Calculated properties

According to DFT (r2SCAN), intermetallic La₂CuAu₃ (No. 69) has a volume per atom of 23.5 Å3/atom. At the DFT (r2SCAN) level, Y4InSnN (Cmcm) shows a volume per atom of 25.3 Å3/atom. At the DFT (r2SCAN) level, intermetallic BaCa₂Ga₂ (No. 12) shows a volume per atom of 34.4 Å3/atom. According to DFT (r2SCAN), intermetallic CaAg₄Al₂ (No. 139) has a volume per atom of 18.5 Å3/atom. According to DFT (r2SCAN), the rubidium yttrium oxide RbYO₂ (No. 166) has a volume per atom of 17.1 Å3/atom. At the MS-B86bl level, B₃P₂Sb (No. 44) (at 4 gigapascals) shows a volume per atom of 13.3 Å3/atom. According to LC-ωPBE, the barium strontium cadmium antimonide BaSrCd₂Sb₄ (No. 99) (3/3 superlattice) has a volume per atom of 30.1 Å3/atom. According to DFT (r2SCAN), PdPtCuSn (I-4m2) has a volume per atom of 15.4 Å3/atom. At the SOGGA level, AgCuZnGeTe4 (I-4) (-1% biaxial strain in the (001) plane) shows a volume per atom of 27.6 Å3/atom. According to r2SCAN+rVV10, the rubidium scandium tin bromide RbScSnBr₆ (No. 149) has a volume per atom of 36.5 Å3/atom. According to DFT (r2SCAN), intermetallic NbRe₂Al (No. 225) has a volume per atom of 15.2 Å3/atom. According to DFT (PBEsol), intermetallic Au₂CuBi (No. 225) has a volume per atom of 18.9 Å3/atom. According to DFT (r2SCAN), Cu₂S₂SiTe (No. 44) (at 8 gigapascals) has a volume per atom of 18.5 Å3/atom. According to DFT (PBEsol), HfTi3Se8 (P1) has a volume per atom of 20.7 Å3/atom. At the DFT (r2SCAN) level, Y6Ag5Al (Cmmm) shows a volume per atom of 23.9 Å3/atom. According to r2SCAN+rVV10, a configurationally random alloy of Cr₀.₀₆₇Ge₀.₉₃₃Te (No. 160) has a volume per atom of 26.6 Å3/atom.